DFT results

CoTaTe3 (P2_1/m, monoclinic); r2SCAN+rVV10; magnetic moment per formula unit: 0.00 μB
PbBeSiO4 (Cc, monoclinic); GGA-PBE; magnetic moment per formula unit: 0.00 μB
TiPN3 (Pmc2_1, orthorhombic); r²SCAN; magnetic moment per formula unit: 0.00 μB
Sr6Mn5Re6O32 (R-3, rhombohedral); r²SCAN (remark: the magnetic order is undecided); magnetic moment per formula unit: 5.00 μB
potassium bismuthate (KBiO3) (R-3, rhombohedral); HSE; magnetic moment per formula unit: 0.00 μB
RbCo2Se2 (I4/mmm, tetragonal); PBEsol+SOC (remark: other calculations of this phase find no net moment); magnetic moment per formula unit: 1.70 μB
Sr2UHfN4 (P2/m, monoclinic); r²SCAN; magnetic moment per formula unit: 0.00 μB
Fe5ZnB2 (I4/mcm, tetragonal); r²SCAN; magnetic moment per formula unit: 11.7 μB
KTaTe2 (P2_1/m, monoclinic); r2SCAN+rVV10; magnetic moment per formula unit: 0.00 μB
Pr2CoPtO6 (P21/c); r2SCAN+U (remark: 4f moments left out); magnetic moment per formula unit: 0.00 μB
KPbVBr6 (P-31c, trigonal); r2SCAN+U+rVV10; magnetic moment per formula unit: 2.00 μB
Na6MgSeS3 (Cmc2_1, orthorhombic); r²SCAN; magnetic moment per formula unit: 0.00 μB
MgCu2Si2 (I4/mmm, tetragonal); GGA-PBEsol; magnetic moment per formula unit: 0.00 μB
LiAsO3 (R3c); r²SCAN; magnetic moment per formula unit: 0.00 μB
InAlN2 (Pna2_1, orthorhombic); r2SCAN+rVV10; magnetic moment per formula unit: 0.00 μB
B2 ZrPd (Pm-3m, cubic); r2SCAN+rVV10; magnetic moment per formula unit: 0.00 μB
YMgAu4 (F-43m, cubic); r²SCAN; magnetic moment per formula unit: 0.00 μB
NaGaSn5 (C2, monoclinic); r²SCAN; magnetic moment per formula unit: 0.00 μB
Ca2Mn3O8 (C2/m, monoclinic); r²SCAN; magnetic moment per formula unit: 0.00 μB
Nb2CoAl3 (Cmmm, orthorhombic); LDA (remark: another spin order may be lower); magnetic moment per formula unit: 0.52 μB
MoPt3 (Pm-3m, cubic); MN15-L; magnetic moment per formula unit: 2.18 μB
Sc6Be3Si8 (P-62m, hexagonal); r²SCAN; magnetic moment per formula unit: 0.00 μB
MnCoGa2 (I4/mmm, tetragonal); r²SCAN (remark: the magnetic order is undecided); magnetic moment per formula unit: 0.00 μB
Ni2TiIrO6 (R3); r²SCAN; magnetic moment per formula unit: 3.0 μB
RaCuO2 (P4/mmm, tetragonal); r2SCAN+U; magnetic moment per formula unit: 0.00 μB
Ca2BN2F (Pnma); r²SCAN; magnetic moment per formula unit: 0.00 μB
Hf2TiO3 (P-62m, hexagonal); r²SCAN; magnetic moment per formula unit: 0.00 μB
KLa7Pt2Rh2Te6 (P-3m1, trigonal); r2SCAN+rVV10; magnetic moment per formula unit: 0.00 μB
CsNaLu2Te4 (R-3m); r2SCAN+rVV10; magnetic moment per formula unit: 0.00 μB
NbNiSi2 (P4/nmm); WC; magnetic moment per formula unit: 0.03 μB
SrRuSi2 (Cmcm, orthorhombic); r²SCAN; magnetic moment per formula unit: 0.00 μB
SmBe2ScS5 (Cm, monoclinic); r2SCAN+rVV10 (remark: 4f moments left out; the magnetic order is undecided); magnetic moment per formula unit: 0.07 μB